Computed values

We ran r2SCAN+SOC on electron carriers in orthorhombic Na2GeO3 (Cmc2_1, orthorhombic) and found that its Seebeck coefficient at 900 K and a carrier concentration of 1e+18 cm⁻³ is -530 uV/K, its Seebeck coefficient at 900 K and a carrier concentration of 1e+19 cm⁻³ is -334 uV/K and its Seebeck coefficient at 900 K and a carrier concentration of 1e+20 cm⁻³ is -153 uV/K.